First-principles data

We ran r2SCAN on Ba$_4$Pd$_3$Ag [Pmm2] (remark: metallic, and in good metals electrons carry most of the heat) and found that its B/G ratio is 2.23, its longitudinal sound velocity is 2.77 km s⁻¹, its transverse sound velocity is 1.47 km s⁻¹, its average sound velocity is 1.64 km s⁻¹, its Debye temp. is 154 K and its minimal lattice thermal conductivity (k$_{min}$) is 0.32 W/mK.